Bi2FeGaO6 [Cm] by r²SCAN+U -> mean atomic volume 13.3 Å3/atom
SrCa2Au3 [P4/mmm] by WC -> mean atomic volume 24.1 Å3/atom